With r2SCAN with HSE06 band edges, we obtain for a F-for-O substitution (F_{O}) in orthorhombic gallium vanadate in No. 63 (at (0, 0.24, 0.03), Wyckoff 8f, defect E_form minimized over allowed chemical potentials) (remark: further charges may be stable) a defect formation energy ΔHD,q (q = +1, EF = EV) of -2.03 eV and a defect formation energy ΔHD,q (q = 0, EF = EV) of 0.98 eV.

Calculations on monoclinic AuBiTe in No. 15 (ε_biax = +2.4% in the (001) plane) with DFT-HSE06 yield a volume of 30.7 Å3/atom.

With r2SCAN+rVV10, we obtain for triclinic BaIn(BF4)F2 in No. 1 a NN B–F separation of 1.39 angstrom, a NN In–F separation of 2.27 angstrom and a NN Ba–F separation of 2.57 angstrom.

With r2SCAN+rVV10, we obtain for Cs5Pb2S4 in C2/m a real relative permittivity (n² − k²) at 633 nm of 4.4 and an imaginary part of the dielectric constant at a wavelength of 633 nm of 2.2.

With DFT-r2SCAN, we obtain for tetragonal CePd2As2 in No. 139 a heat of formation of -0.93 eV/atom.

With DFT-r2SCAN, we obtain for the (110) cubic Ba2Sn surface in No. 225 a surface energy γ of 0.44 J/m².

With DFT-r2SCAN, we obtain for orthorhombic CaLa3Ir2 in No. 72 a Fermi-level density of states of 0.62 per eV per atom.

Calculations on rhombohedral Ba2PdZn in No. 160 with r2SCAN+rVV10 yield a heat of formation of -0.43 eV/atom.

Calculations on monoclinic C10H18BrNO4S in No. 4 with r2SCAN+rVV10 yield a B0 of 18 GPa.

With HSE06 + SOC, we obtain for hole carriers in orthorhombic GeAsSe in No. 52 a maximum power factor divided by relaxation time at room temperature of 17 ×10¹⁰ W/(m K² s), a maximum power factor divided by relaxation time at 600 K of 25 ×10¹⁰ W/(m K² s) and a maximum power factor divided by relaxation time at 900 K of 27 ×10¹⁰ W/(m K² s).

With HSE12s, we obtain for tetragonal CsRbGeF4Br2 in No. 119 a volume of 27.5 Å3/atom.

With DFT-r2SCAN, we obtain for ScIrZnGa in F-43m a Sc 3d projected DOS at the Fermi level (states/eV per Sc atom) of 0.45, an Ir 5d projected DOS at the Fermi level (states/eV per Ir atom) of 0.40, a Zn 3d projected DOS at the Fermi level (states/eV per Zn atom) of 0.009, a Ga 4s projected DOS at the Fermi level (states/eV per Ga atom) of 0.027 and a Ga 4p projected DOS at the Fermi level (states/eV per Ga atom) of 0.17.